Formula; Space group; Functional; Remark; Result
SrAl4O7; P63/m; r²SCAN; -; net magnetic moment per formula unit 0.00 μB
Eu3Fe5O12; Ia-3d; RPBE; -; net moment 23.0 μB per formula unit
MgNiIr5CdB2; P42/mnm, no. 136; r²SCAN; the magnetic order is undecided; total spin moment 1.27 μB per formula unit
LiFeN; Pnma; r²SCAN; -; magnetic moment per formula unit 0.00 μB
CuPt5S8; F-43m, no. 216; r²SCAN; -; net moment per formula unit 0.00 μB
Cu2VPN4; I-4, no. 82; r2SCAN+rVV10; -; total spin moment per formula unit 0.00 μB
AgGaSnSe4; I-4, no. 82; r²SCAN; -; total spin moment 0.00 μB/formula unit
Ta2Co3Ge; P63/mmc, no. 194; PBE; -; net magnetic moment per formula unit 0.00 μB
RbSbS3; P21, no. 4; r2SCAN+rVV10; -; magnetic moment 0.00 μB/formula unit
FeAl; Pm-3m, no. 221; LDA; other calculations of this phase find no net moment; total magnetic moment 0.58 μB/formula unit
TlPu2F8; C2/m, no. 12; r2SCAN+U; -; magnetic moment 9.00 μB per formula unit
TiPt8; I4/mmm, no. 139; r²SCAN; -; total spin moment 0.00 μB/formula unit
TaNi2Pd; P4mm; r²SCAN; -; net magnetic moment per formula unit 0.00 μB
YIn3N4; Pbam, no. 55; r²SCAN; -; net magnetic moment 0.00 μB/formula unit
CdSnI4; P2/m, no. 10; HSE06+D3; -; total spin moment 0.00 μB/formula unit
Zn2SCl2; I-4m2, no. 119; r2SCAN+D4; -; net magnetic moment 0.00 μB per formula unit
Pr2SeS2; P-3m1; r2SCAN+rVV10; 4f moments left out; net moment per formula unit 0.00 μB
Sr2Cu2CoO2Se2; I4/mmm, no. 139; r²SCAN; other calculations of this phase find no net moment; magnetic moment 2.34 μB per formula unit
FeNi4W3O16; C2, no. 5; r²SCAN; another spin order may be lower; magnetic moment per formula unit 12.0 μB
Eu2Mg4AgAu; Amm2; HSE06; another spin order may be lower; net magnetic moment per formula unit 14.41 μB
ScMgNb; P4/nmm, no. 129; r²SCAN; -; magnetic moment 0.00 μB per formula unit
FeCd13; C2/m, no. 12; r²SCAN; another spin order may be lower; total magnetic moment 1.98 μB/formula unit
TlAl2F7; Cmcm, no. 63; r2SCAN+rVV10; -; net magnetic moment 0.00 μB per formula unit
Li10Be2O7; P1; PBE; -; magnetic moment per formula unit 0.00 μB
La2Be31Si2; P-6; r²SCAN; the magnetic order is undecided; magnetic moment per formula unit 1.08 μB
MnWI5; Ama2, no. 40; r2SCAN+U; -; net magnetic moment 0.00 μB/formula unit
Sn2SiO4; C2/c; r2SCAN+rVV10; -; total spin moment 0.00 μB/formula unit
Y3In5S12; P21/m, no. 11; r2SCAN+rVV10; -; net magnetic moment 0.00 μB per formula unit
Mn2Te2Se; C2/m, no. 12; r2SCAN+rVV10; -; magnetic moment per formula unit 0.28 μB
PdInSb; F-43m, no. 216; r2SCAN+rVV10; -; net moment 0.00 μB/formula unit
Cs2CuCl4; Pnma, no. 62; BEEF-vdW; in its own antiferromagnetic order; magnetic moment per formula unit 0.00 μB
Ba2NBr; R-3m, no. 166; PBE; -; magnetic moment 0.00 μB per formula unit